DFT results

compound; space group; system; functional; remark; result
Ru2SbAs3; Pm, no. 6; at 600 K; DFT (r2SCAN); -; "phonon frequency at 50% of cumulative κ_lat (grain size 100 nm) 114 cm⁻¹; phonon frequency at 90% of cumulative κ_lat (grain size 100 nm) 195 cm⁻¹"
Tl3Sc2PuS6; C2/m, no. 12; -; r2SCAN shifted to the HSE06 gap; -; "principal refractive index at 589 nm (axis inclined 29° to c) 2.90; refractive index at 589 nm for light polarized at 33° to b 2.93; refractive index n at 56° from [100] (λ = 589 nm) 2.95"
SrGa3Ge; I4mm, no. 107; -; DFT (r2SCAN); -; "L* value 82; CIE a* 2; CIE 1976 b* coordinate -2; CIELAB chroma 3"
KHS; Pmc2_1, no. 26; -; PBEsol+D3(BJ); -; effective mass of electrons 0.50 m0
SrSiO3; R-3c; -; DFT (r2SCAN); -; "NN Si–O separation 1.60 Å; NN Sr–O separation 2.46 Å"
Lu3Fe2Si3; Cmcm, no. 63; -; DFT (PBEsol); -; "theoretical density 9.04 g cm⁻³; total DOS at the Fermi energy 0.46 per eV per atom"
RbKTe; F-43m; -; r2SCAN+rVV10; -; "distance to the convex hull 36 meV/atom; cohesive energy of the solid 2.61 eV atom⁻¹; theoretical density 2.92 g cm⁻³; energy of formation including the spin-orbit interaction -1.184 eV atom⁻¹"
aragonite-type PbCO3; -; Li interstitial; r2SCAN with HSE06 band edges; further charges may be stable; "E(+1/0) - E_VBM 3.85 eV; E_CBM - E(+1/0) 0.78 eV"